- BeCr<sub>2</sub>S<sub>4</sub> (Pnma, orthorhombic): a learned potential, on a structure that the potential relaxed and DFT didn't equilibrium volume V<sub>0</sub> from ML force field relaxation only (no DFT relaxation) 16.20 Å³/atom, energy of formation ΔE<sub>f</sub> from a machine-learned interatomic potential at the geometry optimized with that potential rather than DFT -1.004 eV per atom, MLIP energy above competing phases (MLIP-relaxed structure, no DFT relaxation) 15 meV/atom